According to DFT-PBEsol, tetragonal ordered Si₀.₅Ge₀.₅C (P4̄m2) has a unit-cell volume of 89.40 Å³ and a number of atoms in the cell of 8.

According to DFT-r2SCAN, hexagonal Zr₃NiGa₂Al₃ (P6̄2m) has a unit-cell volume of 152.2 Å³ and a number of atoms in the cell of 9.

According to rev-vdW-DF2, tetragonal Sb₂S₂Te (I4₁md) has a unit-cell volume (Z = 4) of 595.6 Å³ and a volume per atom of 29.78 Å³.

At the r2SCAN+U level, CuPdP2O7 (C2) shows a unit-cell volume (Z = 2) of 263.1 Å³.

At the PET-MAD-S 1.6 (machine-learned potential) level, monoclinic HfTa₄C₅ (C2/m) shows a unit-cell volume of 226.5 Å³ and a number of formula units Z of 2.

According to r2SCAN+rVV10, hexagonal Bi₃OTe₃ (P6₃/m) has a unit-cell volume of 455.6 Å³ and a number of atoms in the cell of 14.

According to TM, cubic Si₄GeC₃ (P4̄3m) has a unit-cell volume of 99.94 Å³ and a number of formula units Z of 1.

At the GFN1-xTB (tight binding) level, Cu7Al (R-3m) shows a unit-cell volume (hexagonal axes) of 356.1 Å³ and a number of formula units Z of 3.

According to DFT-PBEsol, tetragonal Tl₂ClBr (P4/mmm) has a unit-cell volume of 133.6 Å³, a number of formula units Z of 1 and a volume per atom of 33.40 Å³.

At the r2SCAN+rVV10 level, orthorhombic (SF₃)(BF₄) (Cmc2₁) shows a unit-cell volume of 530.6 Å³ and a number of formula units Z of 4.

According to DFT-HSE06, KBaMo6Se6 (P-6) has a unit-cell volume of 319.0 Å³ and a number of formula units Z of 1.

According to PET-MAD-S 1.6 (machine-learned potential), tetragonal HgPb₃S₂SeTe (I4mm) has a unit-cell volume (32 atoms) of 937.9 Å³.

According to PBE+D3(BJ), monoclinic HfZrSe₄ (C2/m) has a unit-cell volume of 291.4 Å³ and a number of formula units Z of 2.

At the DFT-r2SCAN level, monoclinic Y₂HfMo₂Ge₄ (P2₁/c) shows a unit-cell volume (18 atoms) of 332.3 Å³.

According to DFT (LDA), zinc-blende GaSb (F-43m) has a unit-cell volume (8 atoms) of 222.2 Å³.

According to SCAN+rVV10, Sb4TeSe3Br4 (P3m1) has a unit-cell volume of 369.2 Å³ and a number of atoms in the cell of 12.

According to PET-OMAD-S+D3(BJ) (machine-learned potential), Ga6P2As3Sb (Pmm2) has a unit-cell volume (12 atoms) of 263.0 Å³ and a volume per atom of 21.92 Å³.

According to r2SCAN+rVV10, trigonal ZrSn₂PtS₈ (P3m1) has a unit-cell volume of 262.1 Å³ and a number of atoms in the cell of 12.

According to DFT-PBE, monoclinic Ti₃W₉Al₄ (C2) has a unit-cell volume (32 atoms) of 502.6 Å³.

At the DFT-r2SCAN level, tetragonal Mn₂RuIr₉ (P4/mmm) shows a unit-cell volume of 167.6 Å³ and a number of formula units Z of 1.

According to PBE+D3(BJ), α-Sn has a unit-cell volume (8 atoms) of 286.6 Å³.

According to DFT-HSE06, YBiO2Se (Cmcm) has a unit-cell volume (Z = 4) of 357.1 Å³.

According to DFT-r2SCAN, cubic PdCuIn₂ (Fm3̄m) has a unit-cell volume (16 atoms) of 273.2 Å³.

According to revPBE, ZnCdO2 (P-4m2) has a unit-cell volume of 59.14 Å³, a number of formula units Z of 1 and a volume per atom of 14.79 Å³.